Q: What does DFT-r2SCAN give for Co1 Sn4 in Ccce?
A: The volume of the unit cell is 444.9 Å³ and the number of formula units Z is 4.

Q: What does DFT (LDA) give for zinc-blende CdSe in F-43m?
A: The volume of the unit cell (8 atoms) is 218.9 Å³.

Task: estimate the HISS result for Al2 Co2 Ge1 in P$\bar{3}$m1.
Answer: conventional cell volume (5 atoms) 63.96 Å³ and volume per atom 12.79 Å³

Q: What does vdW-DF-C09 give for Cl2 Cs2 K2 O1 in I4/mmm?
A: The unit cell volume (Z = 2) is 427.2 Å³.

Q: What does r2SCAN+rVV10 give for NbSe$_{3}$ (niobium triselenide) in P2$_{1}$/m?
A: The cell volume (24 atoms) is 522.0 Å³.

Task: estimate the DFT-PBEsol result for Ti1 Zr1 in I4/mmm.
Answer: unit cell volume 308.7 Å³ and number of atoms in the cell 16

Q: What does DFT-r2SCAN give for Hf3 P8 Si3 in C2?
A: The conventional cell volume (28 atoms) is 560.4 Å³ and the volume per atom is 20.01 Å³.

Task: estimate the DFT-PBEsol result for Sb1 Se1 Th1 in P4/nmm.
Answer: unit-cell volume 154.8 Å³, number of atoms in the cell 6 and volume per atom 25.80 Å³

Q: What does PBE+D3(BJ) give for In4 O3 in P2$_{1}$/m?
A: The unit cell volume (14 atoms) is 241.0 Å³.

Q: What does DFT-PBEsol give for NiRuF6 in P312?
A: The unit-cell volume (Z = 1) is 91.39 Å³.

Task: estimate the DFT-r2SCAN result for LaGaO3 in P4/mbm.
Answer: volume of the conventional unit cell (10 atoms) 117.5 Å³

Task: estimate the r2SCAN+rVV10 result for As2 P6 Sr5 in C2/m.
Answer: volume of the unit cell 691.3 Å³, number of formula units Z 2 and volume per atom 26.59 Å³

Task: estimate the DFT-r2SCAN result for Co1 Ni5 Pd1 in R3m.
Answer: cell volume (hexagonal axes, Z = 3) 237.8 Å³

Task: estimate the PET-OMat-S+D3(BJ) (machine-learned potential) result for WMoS3Te in Pm.
Answer: volume of the conventional unit cell 116.5 Å³ and number of formula units Z 1

Task: estimate the SevenNet-l3i5 (machine-learned potential) result for Ge3 Si7 in Imm2.
Answer: unit cell volume 427.3 Å³ and number of formula units Z 2

Task: estimate the DFT-HSE06 result for AgAlS2 in P3m1.
Answer: volume of the unit cell 73.55 Å³ and number of formula units Z 1

Task: estimate the BEEF-vdW result for Cr3 N1 Pt1 in Pm$\bar{3}$m (remark: not the ground state; doubtful).
Answer: unit cell volume (5 atoms) 56.73 Å³

Q: What does r2SCANh give for Ca8 Mg8 O32 Si5 Ti3 in Pm?
A: The conventional cell volume is 697.2 Å³ and the number of atoms in the cell is 56.

Q: What does DFT-r2SCAN give for double perovskite Sr$_{2}$YOsO$_{6}$?
A: The cell volume (Z = 2) is 275.6 Å³.

Q: What does DFT-PBEsol give for Bi5 O14 Sb3 in P$\bar{1}$?
A: The cell volume V is 332.9 Å³, the number of atoms in the cell is 22 and the volume per atom is 15.13 Å³.

Task: estimate the DFT-r2SCAN result for I1 O5 Sc1 in P$\bar{1}$.
Answer: conventional cell volume 166.9 Å³ and number of atoms in the cell 14

Task: estimate the DFT-PBEsol result for Cr2 F6 Sr1 in P$\bar{3}$1m.
Answer: cell volume (9 atoms) 132.5 Å³ and volume per atom 14.72 Å³

Q: What does DFT-HSE06 give for N8 Si5 Sr2 in Pmn2$_{1}$?
A: The cell volume (Z = 2) is 363.0 Å³ and the volume per atom is 12.10 Å³.

Task: estimate the MS1 result for Cu3 Mo3 Pt2 in R32.
Answer: volume of the unit cell (hexagonal axes) 342.4 Å³ and number of formula units Z 3